Simulation summary

rhombohedral Nb2MnFe3 [R-3m] by DFT-r2SCAN → zz component of the Nb electric-field-gradient tensor in its principal axis system 0.50 ×10²¹ V/m², EFG asymmetry parameter η at the Nb site 0.00, magnitude of CQ(Nb) 3.83 MHz, Nb NQR frequency ν_NQR (highest line) 0.639 MHz, zz component of the Mn electric-field-gradient tensor in its principal axis system -1.86 ×10²¹ V/m², EFG asymmetry parameter η at the Mn site 0.00
monoclinic Mn(SO4)F [C2/c] by r²SCAN+U → zz component of the Mn electric-field-gradient tensor in its principal axis system -5.98 ×10²¹ V/m², EFG asymmetry parameter η at the Mn site 0.70, magnitude of CQ(Mn) 47.7 MHz, Mn NQR frequency ν_NQR (highest line) 13.3 MHz, zz component of the S electric-field-gradient tensor in its principal axis system -1.73 ×10²¹ V/m², EFG asymmetry parameter η at the S site 0.22
FeSbO2F2 [C2/c] by r²SCAN+U → zz component of the O electric-field-gradient tensor in its principal axis system -7.78 ×10²¹ V/m², EFG asymmetry parameter η at the O site 0.70, magnitude of CQ(O) 4.82 MHz, O NQR frequency ν_NQR (highest line) 1.34 MHz, zz component of the F electric-field-gradient tensor in its principal axis system 9.33 ×10²¹ V/m², EFG asymmetry parameter η at the F site 0.16
orthorhombic TiRuSn [Pnma] by DFT-r2SCAN → zz component of the Ti electric-field-gradient tensor in its principal axis system -2.06 ×10²¹ V/m², EFG asymmetry parameter η at the Ti site 0.05, magnitude of CQ(Ti) 12.3 MHz, Ti NQR frequency ν_NQR (highest line) 2.63 MHz, zz component of the Ru electric-field-gradient tensor in its principal axis system 6.00 ×10²¹ V/m², EFG asymmetry parameter η at the Ru site 0.13
tetragonal Pr2MoC2 [P42/mnm] by DFT-r2SCAN → zz component of the Mo electric-field-gradient tensor in its principal axis system -7.81 ×10²¹ V/m², EFG asymmetry parameter η at the Mo site 0.61, magnitude of CQ(Mo) 4.16 MHz, Mo NQR frequency ν_NQR (highest line) 1.17 MHz
tetragonal Co8NiSi4B2 [I-42m] by DFT-r2SCAN → zz component of the Co electric-field-gradient tensor in its principal axis system 2.60 ×10²¹ V/m², EFG asymmetry parameter η at the Co site 0.85, magnitude of CQ(Co) 26.4 MHz, Co NQR frequency ν_NQR (highest line) 5.23 MHz, zz component of the Ni electric-field-gradient tensor in its principal axis system -4.02 ×10²¹ V/m², EFG asymmetry parameter η at the Ni site 0.00
rhombohedral CaLaNiSi [R3m] by r²SCAN+rVV10 → zz component of the Ca electric-field-gradient tensor in its principal axis system -0.63 ×10²¹ V/m², EFG asymmetry parameter η at the Ca site 0.00, magnitude of CQ(Ca) 0.620 MHz, Ca NQR frequency ν_NQR (highest line) 0.133 MHz, zz component of the La electric-field-gradient tensor in its principal axis system -6.41 ×10²¹ V/m², EFG asymmetry parameter η at the La site 0.00
monoclinic Na3TlTh2Te6 [C2/m] by r²SCAN+rVV10 → zz component of the Tl electric-field-gradient tensor in its principal axis system 6.96 ×10²¹ V/m², EFG asymmetry parameter η at the Tl site 0.27, zz component of the Th electric-field-gradient tensor in its principal axis system -8.31 ×10²¹ V/m², EFG asymmetry parameter η at the Th site 0.72, magnitude of CQ(Th) 625 MHz, Th NQR frequency ν_NQR (highest line) 173 MHz
cubic nickel diphosphide by DFT-r2SCAN → zz component of the Ni electric-field-gradient tensor in its principal axis system -2.92 ×10²¹ V/m², EFG asymmetry parameter η at the Ni site 0.00, magnitude of CQ(Ni) 11.5 MHz, Ni NQR frequency ν_NQR (highest line) 5.73 MHz, zz component of the P electric-field-gradient tensor in its principal axis system 2.21 ×10²¹ V/m², EFG asymmetry parameter η at the P site 0.00
orthorhombic Sc6Co5Ni [Cmmm] by DFT-r2SCAN → zz component of the Ni electric-field-gradient tensor in its principal axis system 0.54 ×10²¹ V/m², EFG asymmetry parameter η at the Ni site 0.78, magnitude of CQ(Ni) 2.12 MHz, Ni NQR frequency ν_NQR (highest line) 1.16 MHz
triclinic BaV13O18 [P1] by r²SCAN+U → zz component of the Ba electric-field-gradient tensor in its principal axis system -2.64 ×10²¹ V/m², EFG asymmetry parameter η at the Ba site 0.95, magnitude of CQ(Ba) 15.1 MHz, Ba NQR frequency ν_NQR (highest line) 8.60 MHz
BaCoIrAs2 [I-4m2] by DFT-r2SCAN → zz component of the Ba electric-field-gradient tensor in its principal axis system -7.99 ×10²¹ V/m², EFG asymmetry parameter η at the Ba site 0.01, magnitude of CQ(Ba) 45.6 MHz, Ba NQR frequency ν_NQR (highest line) 22.8 MHz
trigonal CsHgPaBr6 [P-31c] by r²SCAN+rVV10 → zz component of the Br electric-field-gradient tensor in its principal axis system 7.91 ×10²¹ V/m², EFG asymmetry parameter η at the Br site 0.79, magnitude of CQ(Br) 59.0 MHz, Br NQR frequency ν_NQR (highest line) 32.4 MHz
hexagonal Cr2(NH3)6(NH2)3I3 [P63/mmc] by r²SCAN+rVV10 → zz component of the Cr electric-field-gradient tensor in its principal axis system -1.41 ×10²¹ V/m², EFG asymmetry parameter η at the Cr site 0.00, magnitude of CQ(Cr) 5.12 MHz, Cr NQR frequency ν_NQR (highest line) 2.56 MHz
tetragonal RbKCl2F2 [I4mm] by DFT-r2SCAN → zz component of the Rb electric-field-gradient tensor in its principal axis system 3.78 ×10²¹ V/m², EFG asymmetry parameter η at the Rb site 0.00, magnitude of CQ(Rb) 12.2 MHz, Rb NQR frequency ν_NQR (highest line) 6.11 MHz, zz component of the K electric-field-gradient tensor in its principal axis system 0.41 ×10²¹ V/m², EFG asymmetry parameter η at the K site 0.00
NbNiGa [P-6m2] by DFT-r2SCAN → zz component of the Nb electric-field-gradient tensor in its principal axis system -15.2 ×10²¹ V/m², EFG asymmetry parameter η at the Nb site 0.00, magnitude of CQ(Nb) 118 MHz, Nb NQR frequency ν_NQR (highest line) 19.7 MHz, zz component of the Ni electric-field-gradient tensor in its principal axis system 4.59 ×10²¹ V/m², EFG asymmetry parameter η at the Ni site 0.01
K2CuBr2Cl2 [Fmmm] by r²SCAN+U+rVV10 → zz component of the Cl electric-field-gradient tensor in its principal axis system 12.6 ×10²¹ V/m², EFG asymmetry parameter η at the Cl site 0.36, magnitude of CQ(Cl) 24.8 MHz, Cl NQR frequency ν_NQR (highest line) 12.7 MHz
monoclinic Ni2RhPt8 [C2/m] by DFT-r2SCAN → zz component of the Ni electric-field-gradient tensor in its principal axis system 3.90 ×10²¹ V/m², EFG asymmetry parameter η at the Ni site 0.62, magnitude of CQ(Ni) 15.3 MHz, Ni NQR frequency ν_NQR (highest line) 8.10 MHz, zz component of the Rh electric-field-gradient tensor in its principal axis system 0.87 ×10²¹ V/m²
SrNi3As2 [C2/m] by DFT-r2SCAN → zz component of the Sr electric-field-gradient tensor in its principal axis system -2.52 ×10²¹ V/m², EFG asymmetry parameter η at the Sr site 0.04, magnitude of CQ(Sr) 18.6 MHz, Sr NQR frequency ν_NQR (highest line) 3.10 MHz
Mg2HfAu3 [P4/mmm] by DFT-r2SCAN → zz component of the Mg electric-field-gradient tensor in its principal axis system 0.05 ×10²¹ V/m², EFG asymmetry parameter η at the Mg site 0.00, magnitude of CQ(Mg) 0.264 MHz, Mg NQR frequency ν_NQR (highest line) 0.079 MHz, EFG asymmetry parameter η at the Hf site 0.00
tetragonal Sr2MgAg3Sn4 [P-4m2] by DFT-r2SCAN → zz component of the Sr electric-field-gradient tensor in its principal axis system 2.92 ×10²¹ V/m², EFG asymmetry parameter η at the Sr site 0.10, magnitude of CQ(Sr) 21.5 MHz, Sr NQR frequency ν_NQR (highest line) 3.59 MHz, zz component of the Mg electric-field-gradient tensor in its principal axis system -0.57 ×10²¹ V/m², EFG asymmetry parameter η at the Mg site 0.00
Ta2VTe6 [C2/m] by r²SCAN+rVV10 → zz component of the Ta electric-field-gradient tensor in its principal axis system -18.3 ×10²¹ V/m², EFG asymmetry parameter η at the Ta site 0.26, magnitude of CQ(Ta) 1400 MHz, Ta NQR frequency ν_NQR (highest line) 298 MHz, zz component of the V electric-field-gradient tensor in its principal axis system 2.54 ×10²¹ V/m², EFG asymmetry parameter η at the V site 0.86
monoclinic C6H4Cu2N4S2 [P21/c] by r²SCAN+rVV10 → zz component of the Cu electric-field-gradient tensor in its principal axis system 4.44 ×10²¹ V/m², EFG asymmetry parameter η at the Cu site 0.92, magnitude of CQ(Cu) 23.6 MHz, Cu NQR frequency ν_NQR (highest line) 13.4 MHz, zz component of the S electric-field-gradient tensor in its principal axis system 21.3 ×10²¹ V/m², EFG asymmetry parameter η at the S site 0.21
orthorhombic EuPdCd [Pnma] by DFT-r2SCAN → zz component of the Eu electric-field-gradient tensor in its principal axis system 5.94 ×10²¹ V/m², EFG asymmetry parameter η at the Eu site 0.44, magnitude of CQ(Eu) 130 MHz, Eu NQR frequency ν_NQR (highest line) 37.6 MHz, zz component of the Pd electric-field-gradient tensor in its principal axis system -7.34 ×10²¹ V/m², EFG asymmetry parameter η at the Pd site 0.82
orthorhombic MnRhPt3 [Cmcm] by DFT-r2SCAN → zz component of the Mn electric-field-gradient tensor in its principal axis system 0.47 ×10²¹ V/m², EFG asymmetry parameter η at the Mn site 0.81, magnitude of CQ(Mn) 3.74 MHz, Mn NQR frequency ν_NQR (highest line) 1.02 MHz, EFG asymmetry parameter η at the Rh site 0.25
tetragonal La2Ir3PdGa4 [P-4m2] by DFT-r2SCAN → zz component of the La electric-field-gradient tensor in its principal axis system 3.64 ×10²¹ V/m², EFG asymmetry parameter η at the La site 0.84, magnitude of CQ(La) 18.1 MHz, La NQR frequency ν_NQR (highest line) 3.59 MHz, zz component of the Pd electric-field-gradient tensor in its principal axis system 9.61 ×10²¹ V/m², EFG asymmetry parameter η at the Pd site 0.00
rhombohedral NiRh3B3 [R-3] by DFT-r2SCAN → zz component of the Ni electric-field-gradient tensor in its principal axis system -3.08 ×10²¹ V/m², EFG asymmetry parameter η at the Ni site 0.00, magnitude of CQ(Ni) 12.0 MHz, Ni NQR frequency ν_NQR (highest line) 6.02 MHz, zz component of the Rh electric-field-gradient tensor in its principal axis system -2.98 ×10²¹ V/m², EFG asymmetry parameter η at the Rh site 0.97
tetragonal Ca3MgO4 [P4/mmm] by DFT-r2SCAN → zz component of the Mg electric-field-gradient tensor in its principal axis system -1.67 ×10²¹ V/m², EFG asymmetry parameter η at the Mg site 0.00, magnitude of CQ(Mg) 8.03 MHz, Mg NQR frequency ν_NQR (highest line) 2.41 MHz
Ag2TeSe3 [Cc] by r²SCAN+rVV10 → zz component of the Te electric-field-gradient tensor in its principal axis system 8.58 ×10²¹ V/m², EFG asymmetry parameter η at the Te site 0.94
monoclinic CaV2O2F8 [C2/m] by r²SCAN+rVV10 → zz component of the Ca electric-field-gradient tensor in its principal axis system 2.00 ×10²¹ V/m², EFG asymmetry parameter η at the Ca site 0.47, magnitude of CQ(Ca) 1.97 MHz, Ca NQR frequency ν_NQR (highest line) 0.413 MHz, zz component of the V electric-field-gradient tensor in its principal axis system -2.08 ×10²¹ V/m², EFG asymmetry parameter η at the V site 0.66
WSe6ICl6 [P-1] by r²SCAN+U+rVV10 → zz component of the W electric-field-gradient tensor in its principal axis system 28.9 ×10²¹ V/m², EFG asymmetry parameter η at the W site 0.18, zz component of the I electric-field-gradient tensor in its principal axis system 141 ×10²¹ V/m², EFG asymmetry parameter η at the I site 0.01, magnitude of CQ(I) 2344 MHz, I NQR frequency ν_NQR (highest line) 703 MHz
Cs2YGaBr6 [P21/c] by r²SCAN+rVV10 → zz component of the Cs electric-field-gradient tensor in its principal axis system 2.92 ×10²¹ V/m², EFG asymmetry parameter η at the Cs site 0.47, magnitude of CQ(Cs) 0.242 MHz, Cs NQR frequency ν_NQR (highest line) 0.051 MHz, zz component of the Y electric-field-gradient tensor in its principal axis system 0.42 ×10²¹ V/m², EFG asymmetry parameter η at the Y site 0.87